Computed values

| Formula | Space group | Theory | Remark | Net magnetic moment [μB per formula unit] |
|---|---|---|---|---|
| Ba₂CoNiO₅ | P4/mmm, No. 123 | WC | another spin order may be lower | 4.35 |
| Co4Ni5 | I4/m | r2SCAN | - | 11.06 |
| Cu2BN | P-3m1 | r2SCAN | - | 0.00 |
| Cs₈I₇MnO₄₈Sn₈ | P312, No. 149 | r²SCANh | the magnetic order is undecided | 0.00 |
| CuMnN | P4/mmm, No. 123 | r2SCAN | - | 0.00 |
| Al₂CTe | I4̄2d, No. 122 | r2SCAN | - | 0.00 |
| MnAg2Au6Cu2 | C2/m | HISS | another spin order may be lower | 4.59 |
| As₂MnSr₂ | Ibam, No. 72 | r²SCAN+rVV10 | - | 0.00 |
| double perovskite O₆RuSr₂Yb | - | r2SCAN | - | 0.00 |
| Fe₄MnNi₂Pt | Cm, No. 8 | r2SCAN | another spin order may be lower | 16.93 |
| HfMn₂O₈Ta | Cmmm, No. 65 | r²SCAN+U | - | 0.00 |
| Ba₃FeO₈Ru | R3m, No. 160 | r2SCAN | another spin order may be lower | 5.61 |
| In₂Se₃Si₂Te₃ | R3, No. 146 | rev-vdW-DF2 | - | 0.00 |
| Mg₃NiO₄ | Pm3̄m, No. 221 | r²SCAN+rVV10 | - | 0.00 |
| Al₁₀Cu₃Zr₂ | P4/mmm, No. 123 | r2SCAN | - | 0.00 |
| Ti2Si3 | Immm | r2SCAN | - | 0.00 |